DFT results

Within r2SCAN with HSE06 band edges, the oxygen self-interstitial in Ag2 Mo2 O7 (space group No. 2) (in equilibrium with the competing phases the host would decompose into) is found to have a formation energy with Fermi level at valence band top (charge +1) of 1.18 eV, a formation energy with Fermi level at valence band top (charge 0) of 2.07 eV, a formation energy with Fermi level at valence band top (charge -1) of 3.83 eV and a formation energy with Fermi level at valence band top (charge -2) of 4.95 eV. Within r2SCAN with HSE06 band edges, a boron-site vacancy in B4 Ga3 Nd1 O12 (space group No. 155) (Wyckoff site 9e at 0.44, 0, 0.5, growth conditions giving the lowest defect formation energy) is found to have a formation energy with Fermi level at valence band top (charge +3) of 1.22 eV, a formation energy with Fermi level at valence band top (charge +2) of 1.44 eV, a formation energy with Fermi level at valence band top (charge +1) of 2.62 eV, a formation energy with Fermi level at valence band top (charge 0) of 4.58 eV, a formation energy with Fermi level at valence band top (charge -1) of 6.56 eV and a formation energy with Fermi level at valence band top (charge -2) of 9.85 eV.